Simulation summary

Al₂In₂NP₃ (Pmm2, No. 25) by r2SCAN -> cell volume V 159.4 Å³, number of atoms in the cell 8
AlSc₂YN₄ (Cm, No. 8) by PET-MAD-S 1.6 (machine-learned potential) -> cell volume V 185.2 Å³, number of atoms in the cell 16
In₃Ti₂Sc (Cmmm, No. 65) by PBEsol -> cell volume V (12 atoms) 233.1 Å³
ZrHf2SiO8 (Pmmm) by PW91 -> cell volume V 140.9 Å³, number of formula units Z 1
NiAs-type barium oxide by HSEsol -> cell volume V 81.36 Å³, number of atoms in the cell 4, volume per atom 20.34 Å³
PbSiGe₂ (I4̄2d, No. 122) by PET-OMAD-S (machine-learned potential) -> cell volume V 412.4 Å³, number of atoms in the cell 16
LiNaB₁₂C₂ (Imma, No. 74) by r2SCAN -> cell volume V 463.4 Å³, number of formula units Z 4, volume per atom 7.240 Å³
Ni₃CuV₄ (Fmm2, No. 42) by PBEsol -> cell volume V (Z = 4) 371.0 Å³, volume per atom 11.59 Å³
Bi₂Na₂O₂SSe (P4mm, No. 99) by r2SCAN+D3(BJ) -> cell volume V 150.3 Å³, number of atoms in the cell 8
AlZn₃Ba (I4mm, No. 107) by r2SCAN+rVV10 -> cell volume V 220.3 Å³, number of formula units Z 2, volume per atom 22.03 Å³
CuRb₂I₃ (C2/c, No. 15) by r2SCAN+rVV10 -> cell volume V (24 atoms) 944.6 Å³
MoWCdO₆ (P4̄2₁m, No. 113) by rev-vdW-DF2 -> cell volume V (Z = 2) 223.9 Å³, volume per atom 12.44 Å³
CuAl (P6̄m2, No. 187) by EAM (force field) -> cell volume V 25.70 Å³, number of atoms in the cell 2, volume per atom 12.85 Å³
BiPd₃Hf₃Sb₂ (P6̄2m, No. 189) by N12 -> cell volume V (Z = 1) 174.3 Å³, volume per atom 19.37 Å³
Cu2Co2PtNi (P4/mmm) by MACE-MPA-0 (machine-learned potential) -> cell volume V 73.49 Å³, number of formula units Z 1
Ga₂In₂AsP₃ (R3m, No. 160) by MACE-MPA-0+D3(BJ) (machine-learned potential) -> cell volume V (hexagonal axes) 568.2 Å³, number of formula units Z 3
Sn₂Pd₃Mg (C2/m, No. 12) by r2SCAN -> cell volume V 677.5 Å³, number of formula units Z 6, volume per atom 18.82 Å³
BaMnAgSb2 (I-4m2) by PBE -> cell volume V 277.2 Å³, number of atoms in the cell 10
ZnAgCuBr₄ (P222, No. 16) by r2SCAN -> cell volume V 197.1 Å³, number of formula units Z 1
InNaAs (C2/m, No. 12) by LDA -> cell volume V 285.7 Å³, number of formula units Z 4, volume per atom 23.81 Å³
V₂SrBaO₆ (P6̄m2, No. 187) by CHGNet 0.3.0 (machine-learned potential) -> cell volume V 141.2 Å³, number of atoms in the cell 10, volume per atom 14.12 Å³
AgPt₂Ru₃ (Cm, No. 8) by PBEsol -> cell volume V 172.7 Å³, number of atoms in the cell 12, volume per atom 14.39 Å³
PdAcAs (P6₃/mmc, No. 194) by r2SCAN -> cell volume V (Z = 2) 145.3 Å³
Ir₄ScSm (F4̄3m, No. 216) by MACE-MPA-0 (machine-learned potential) -> cell volume V 428.2 Å³, number of formula units Z 4, volume per atom 17.84 Å³
Rh₃MgLa₂P₄ (P4̄m2, No. 115) by r2SCAN -> cell volume V 177.1 Å³, number of atoms in the cell 10
PbNi₇ (Fm3̄m, No. 225) by PBEsol -> cell volume V 378.7 Å³, number of atoms in the cell 32, volume per atom 11.84 Å³
VLi₂Se₂ (Fmm2, No. 42) by SevenNet-l3i5 (machine-learned potential) -> cell volume V 823.5 Å³, number of formula units Z 8
CrTa₂C₃ (C2/m, No. 12) by PBEsol -> cell volume V 245.9 Å³, number of formula units Z 4, volume per atom 10.25 Å³
PdRhYP₂ (I4̄m2, No. 119) by r2SCAN -> cell volume V 159.6 Å³, number of formula units Z 2
Te₄As₃PCl₄ (P3m1, No. 156) by PET-MAD-S 1.6+D3(BJ) (machine-learned potential) -> cell volume V (Z = 1) 315.8 Å³
AlGaCu₂O₄ (P3̄m1, No. 164) by r2SCAN -> cell volume V 84.20 Å³, number of formula units Z 1
IrCo2PtAl4 (R-3m) by MACE-MPA-0 (machine-learned potential) -> cell volume V (hexagonal axes, Z = 3) 311.8 Å³